Simulation summary

r2SCAN+rVV10 run on Fr2TlBiI6 in Fm-3m finished: valence-band separation E_v1 − E_v2 = 1.17 eV
DFT (r2SCAN) run on KSr(BH4)3 in Pna2_1 finished: refractive index for polarisation parallel to the a-axis = 1.572, refractive index for polarisation parallel to the b-axis = 1.575, refractive index for light polarized along the c axis = 1.569